According to r²SCAN+rVV10, CuAl₂(110) [I4/mcm] with an YbPd(111) [Pm3̄m] overlayer has an ideal work of separation (W_sep) of 3.17 J m⁻² and a shortest nearest-neighbour distance across the interface of 2.57 Å.
At the DFT-HSE06 level, orthorhombic Ce₂USe₅ (Pnma) shows a calculated energy band gap of 1.33 eV.
According to DFT-HSE06, sulfur-site fluorine in orthorhombic ordered Cd₀.₂Zn₀.₈Se₀.₈S₀.₂ (Imm2) has a (+/-) thermodynamic transition level above the valence band edge of 1.89 eV and a (+/-) thermodynamic transition level below the conduction band edge of 0.41 eV.
According to DFT-r2SCAN, tetragonal MgVRh (P4/nmm) has an intraband plasma frequency of 2.57 eV, a vF,rms of 2.95 ×10⁵ m/s, an interconnect figure of merit ρλ of 26.7 ×10⁻¹⁶ Ω m², a smallest principal plasma frequency of 1.12 eV, a ħω_p (max) of 3.05 eV and an electrical resistivity times electron mean free path (ρ·λ) for transport along the best axis of 19.2 ×10⁻¹⁶ Ω m².
At the r²SCAN+rVV10 level, an orthorhombic Ba₃Ag₄Bi₄(011) slab (Immm) (Ba termination above Ag and Bi) shows a shift of the outer Ba atoms toward the vacuum, relative to the slab midplane of 0.04 Å.
At the DFT-r2SCAN level, monoclinic Cu₃Te₂ (P2₁/m) shows a small-sphere absorption in water over the 400–700 nm range of 9.6 μm²/μm³ and a small-sphere absorption in water over the 700–1350 nm range of 14 μm²/μm³.
According to DFT-HSE06, trigonal KPtAgH₆ (P312) has a calculated smallest valence-to-conduction band separation at the same k-point of 3.87 eV, a calculated band gap with SOC of 2.89 eV and a calculated smallest direct gap including spin–orbit coupling (SOC) of 3.84 eV.
At the DFT-r2SCAN level, orthorhombic Rh₂SnBi (Pmc2₁) shows a colour parameter L* of 78, an a* value of 1, a b* coordinate in CIELAB colour space of 4 and a CIE 1976 a,b chroma of 4.
According to DFT-r2SCAN, cubic Rb₂GdIrO₆ (Fm3̄m) has a mean atomic volume of 14.7 Å³/atom.
At the DFT-r2SCAN level, monoclinic Y₆C₂NO₃ (C2/m) (under 6 GPa pressure) (remark: without LO-TO splitting) shows an ω_max(Γ) of 585 1/cm.
At the DFT-HSE06 level, trigonal AcCdIO₆ (P312) shows a calculated energy band gap of 3.88 eV.
According to r²SCAN+rVV10, Fe(110) on Pt2Si(101) (ThH2 structure) has a separation work of 3.62 J m⁻², a Wad (capped at 2γ_metal) of 3.62 J m⁻², an equilibrium contact angle of 74 deg and an interlayer distance at the interface of 2.07 Å.